{"compound": "Ba3Ag2Si4", "space_group": "C2/m", "method": "r2SCAN", "μ_0M_s [T]": 0.018, "spin polarization at the Fermi level [%]": -5}
{"compound": "Rb3PaPu3Se8", "space_group": "R-3m", "method": "r2SCAN+rVV10", "μ_0M_s [T]": 0.37}
{"compound": "KZnPuCl6", "space_group": "P-31c", "method": "r2SCAN+rVV10", "μ_0M_s [T]": 0.23}
{"compound": "TlCdPaBr6", "space_group": "P-31c", "method": "r2SCAN+rVV10", "μ_0M_s [T]": 0.073}
{"compound": "Fe19Si12O48", "space_group": "P-1", "method": "r2SCAN+U", "μ_0M_s [T]": 0.027}
{"compound": "Cu2O3", "space_group": "Cmmm", "method": "r2SCAN", "μ_0M_s [T]": 0.33, "spin polarization at the Fermi level [%]": -20}
{"compound": "Cd2RhF8", "space_group": "C2/m", "method": "r2SCAN", "μ_0M_s [T]": 0.081}
{"compound": "CsV2Br6", "space_group": "C2/m", "method": "r2SCAN+U+rVV10", "μ_0M_s [T]": 0.19, "spin polarization at the Fermi level [%]": 100}
{"compound": "PaSnCl6", "space_group": "R-3", "method": "r2SCAN+rVV10", "μ_0M_s [T]": 0.049}
{"compound": "Ba2Eu3Cu2Mn2O12", "space_group": "I4/mmm", "method": "r2SCAN+U", "μ_0M_s [T]": 0.018, "spin polarization at the Fermi level [%]": 51}
{"compound": "FeRh5Zn4", "space_group": "P4/mmm", "method": "r2SCAN", "μ_0M_s [T]": 0.41, "spin polarization at the Fermi level [%]": 1}
{"compound": "Ce2HfSe5", "space_group": "Pnma", "method": "r2SCAN", "μ_0M_s [T]": 0.12}
{"compound": "GdTi6Sn4", "space_group": "R-3m", "method": "r2SCAN", "μ_0M_s [T]": 0.028, "spin polarization at the Fermi level [%]": 39}
{"compound": "CoW2Cl10", "space_group": "Cc", "method": "r2SCAN+U+rVV10", "μ_0M_s [T]": 0.037}
{"compound": "EuGe(PO4)2", "space_group": "C2/m", "method": "r2SCAN", "μ_0M_s [T]": 0.56}
{"compound": "Co3Ni4Pt4", "space_group": "Immm", "method": "r2SCAN", "μ_0M_s [T]": 0.90, "spin polarization at the Fermi level [%]": -68}